## ZnMgSr2N [P4/mmm]
rev-vdW-DF2 results
cell volume: 119.1 Å³
number of formula units Z: 1

## MoWZr2N4 [Cm]
PET-OMAD-S (machine-learned potential) results
volume of the conventional unit cell: 175.0 Å³
number of formula units Z: 2